DFT results

At the HSE06+SOC level, the AlGaN (Al fraction 0.25)/AlGaN (Al fraction 0.375) interface (substrate: AlN(0001)) shows an electron barrier from the first layer into the second of 0.159 eV, a calculated first layer's gap of 3.856 eV and a calculated second layer's gap of 4.133 eV. At the r²SCAN level, Y4Rh2InGe4 (#12) shows a states at the Fermi level of 0.54 per eV per atom. At the HSE level, RhPdO2 delafossite (-1.6% uniaxial strain along [0001]) shows a density of states within about 0.2 eV of the Fermi level of 0.090 states/eV per atom. According to r²SCAN, Ta2CuGa3 (P63/mmc) (remark: metallic, and in good metals electrons carry most of the heat) has a bulk over shear modulus of 1.65, a longitudinal sound speed of 5.24 km/s, a transverse sound speed of 3.04 km/s, a mean sound speed of 3.37 km/s, a Debye temperature of 410 K and a minimum lattice thermal conductivity of 1.1 W/(m K).